First-principles data

GGA-PBE gives FeB-type MnB a volume of the unit cell (Z = 4) of 66.69 Å³.

GGA-PBEsol gives NiAu2CuSn2 [Immm] a volume of the unit cell (12 atoms) of 207.3 Å³.

r2SCAN meta-GGA gives CsAsSe2 [P21/c] a volume of the unit cell (Z = 8) of 1132 Å³.

MACE-MPA-0 (machine-learned potential) gives Cd3ZnO4 [P-6m2] a volume of the unit cell of 121.3 Å³ and a number of atoms in the cell of 8.